{"compound": "ScTi2InN", "space_group": "P4/mmm", "method": "r²SCAN", "unit-cell volume [Å³]": 78.30, "number of formula units Z": 1}
{"compound": "SbS", "space_group": "P21/c", "method": "r²SCAN+rVV10", "unit-cell volume (Z = 16) [Å³]": 928.6}